Simulation summary

Compound  Space group  System  Functional  Remark  Result
La2O5Ti  #62  La self-interstitial, at the chemical potential limit most favorable to the defect  r2SCAN with HSE06 band edges  further charges may be stable  formation energy E_f of the defect with charge +3 for a Fermi level at the top of the valence band -9.10 eV; formation energy E_f of the defect with charge +2 for a Fermi level at the top of the valence band -5.28 eV; formation energy E_f of the defect with charge +1 for a Fermi level at the top of the valence band -1.33 eV
Ag3AuCd2O8  #2  ε_biax = -2.4% in the (010) plane  PET-OMAD-S (machine-learned potential)  -  E_strained − E_unstrained 7.876 meV per atom; average in-plane stress (tensile positive) -4.354 GPa
Ga2SbSe3Te  #8  -  r²SCAN  doubtful: the cell and its end members may not have kept one structure  enthalpy of mixing ΔH_mix from the I4/m end members Ga2SbSe4 and Ga2SbTe4 -0.106 meV per atom
ClCoS  #12  -  r2SCAN+rVV10 shifted to the HSE06 gap  -  RI (589 nm, ⊥ bc plane) 2.58; n (E ∥ c, λ = 589 nm) 3.21; refractive index at 589 nm for light polarized along b 3.21